[GGA-PBE] Ge1 Mn3 (space group Pm3̄m, #221) (remark: other calculations of this phase find no net moment): total magnetic moment per formula unit = 5.04 μ_B
[GGA-PBEsol] Ba1 O6 Pb1 Sc1 Ti1 (space group F4̄3m, #216) (remark: another spin order may be lower): magnetic moment = 0.89 μB per formula unit
[r²SCAN] TiAuTl (space group F-43m): total magnetic moment per formula unit = 0.00 μ_B
[HSE] Cd1 La1 O1 Sb1 (space group P4/nmm, #129): net magnetic moment = 0.00 μB per formula unit
[r²SCAN] H6 Ir1 P3 (space group R32, #155): total magnetic moment = 0.00 μB/formula unit
[v2-sregTM] Cr2 Hf1 N2 V1 (space group Amm2, #38) (remark: another spin order may be lower): total magnetic moment = 2.04 μB/formula unit
[r²SCAN] Fe8Sn (space group R-3): net moment = 20.87 μB/formula unit
[r²SCAN] Mn1 V4 W1 (space group I4̄m2, #119) (remark: another spin order may be lower): total spin moment = 1.78 μB per formula unit
[r2SCAN+rVV10] I7 Se1 Ta3 (space group P6₃mc, #186): total spin moment = 0.00 μB/formula unit
[GGA-PBEsol] Co5 Si3 (space group Cmmm, #65) (remark: other calculations of this phase find no net moment): total spin moment = 0.62 μB/formula unit
[r²SCAN] CaMg(CO3)2 (space group Pnnm): net moment per formula unit = 0.00 μB
[r2SCAN+rVV10] Bi1 Sb1 Sr1 (space group P2₁/m, #11): total magnetic moment = 0.00 μB per formula unit
[r²SCAN] Co2NiSi (space group Fm-3m): magnetic moment = 3.27 μB per formula unit
[GGA-PBEsol] Mn1 O4 Sb1 (space group P2/c, #13) (remark: other calculations of this phase find no net moment): total magnetic moment = 3.96 μB/formula unit
[GGA-PBE] Bi2 Te3 (space group C2/m, #12): total magnetic moment = 0.00 μB/formula unit
[r2SCAN+rVV10] Al2 Ba1 (space group Fd3̄m, #227): total magnetic moment = 0.00 μB per formula unit